| Formula | Space group | Functional | Bulk modulus B [GPa] | expt. |
|---|---|---|---|---|
| Co2 Na2 Ni5 O14 | C2 | r2SCAN+rVV10 | 89 | - |
| MgHgSe2 | P-4m2 | PET-MAD-S 1.6 (machine-learned potential) | 46 | - |
| Li | Fm-3m | PET-OMAD-S (machine-learned potential) | 13 | Li (bcc, Im-3m): bulk modulus 12.1 GPa (single crystal, from stiffness constants) |
| Co2 Fe1 Mn1 | Fm-3m | r2SCAN | 203 | - |